First-principles data

| compound | symmetry | method | bandgap (r2SCAN, SOC included) [eV] |
|---|---|---|---|
| Rb2MgH4 | Pnma, no. 62 | r²SCAN + spin-orbit coupling | 4.44 |